Simulation summary

Q: What does DFT-r2SCAN give for Suzuki phase Li$_{6}$MgF$_{8}$?
A: The volume is 8.9 Å³ per atom.

Task: estimate the PET-OMAD-S (machine-learned potential) result for B2 CoAl (Pm-3m) (-1.5% equibiaxial strain in (001)).
Answer: volume 11.1 Å³ per atom

Q: What does DFT-r2SCAN give for Mo$_{3}$Tc (Cmcm)?
A: The volume is 15.3 Å³ per atom.

Q: What does DFT-r2SCAN give for Cu3Tl3In2Ga8 (P4/mmm) (no spin)?
A: The volume is 20.6 Å³ per atom.